Simulation summary

r²SCAN+U gives Ni(O2)F [C2221] a reflectivity at 450 nm of 17 %, a reflectivity at 550 nm of 10 %, a reflectivity at 633 nm of 37 % and a reflectivity at 650 nm of 38 %.

r²SCAN+rVV10 gives Pb2EuS3 [P-3m1] a reflectivity at 450 nm of 34 %, a reflectivity at 550 nm of 28 %, a reflectivity at 633 nm of 27 % and a reflectivity at 650 nm of 27 %.

DFT-r2SCAN predicts that tetragonal Cu5MgY4 [P4/mmm] has a reflectivity at 450 nm of 41 %, a reflectivity at 550 nm of 50 %, a reflectivity at 633 nm of 57 % and a reflectivity at 650 nm of 58 %.

DFT-r2SCAN gives orthorhombic IrRh3V12 [Pmmm] a reflectivity at 450 nm of 63 %, a reflectivity at 550 nm of 65 %, a reflectivity at 633 nm of 70 % and a reflectivity at 650 nm of 70 %.

DFT-r2SCAN gives BaPt5Au7 [Imm2] a reflectivity at 450 nm of 48 %, a reflectivity at 550 nm of 53 %, a reflectivity at 633 nm of 58 % and a reflectivity at 650 nm of 58 %.

DFT-r2SCAN gives tetragonal Ag3In4PdSr2 [P-4m2] a reflectivity at 450 nm of 58 %, a reflectivity at 550 nm of 75 %, a reflectivity at 633 nm of 77 % and a reflectivity at 650 nm of 77 %.

DFT-r2SCAN predicts that orthorhombic AgGeLi4 [Cmcm] has a reflectivity at 450 nm of 45 %, a reflectivity at 550 nm of 51 %, a reflectivity at 633 nm of 56 % and a reflectivity at 650 nm of 57 %.

DFT-r2SCAN gives orthorhombic NbV3W2 [Cmmm] a reflectivity at 450 nm of 56 %, a reflectivity at 550 nm of 57 %, a reflectivity at 633 nm of 56 % and a reflectivity at 650 nm of 55 %.

DFT-r2SCAN predicts that tetragonal LiRu3Ta2 [P4/mmm] has a reflectivity at 450 nm of 54 %, a reflectivity at 550 nm of 56 %, a reflectivity at 633 nm of 55 % and a reflectivity at 650 nm of 54 %.

DFT-r2SCAN gives Zr4CuAu [P4/mmm] a reflectivity at 450 nm of 63 %, a reflectivity at 550 nm of 57 %, a reflectivity at 633 nm of 56 % and a reflectivity at 650 nm of 56 %.

DFT-r2SCAN gives orthorhombic GaZn2 [Cmcm] a reflectivity at 450 nm of 89 %, a reflectivity at 550 nm of 85 %, a reflectivity at 633 nm of 81 % and a reflectivity at 650 nm of 81 %.

DFT-r2SCAN gives tetragonal IrNiZn [I4mm] a reflectivity at 450 nm of 65 %, a reflectivity at 550 nm of 67 %, a reflectivity at 633 nm of 67 % and a reflectivity at 650 nm of 66 %.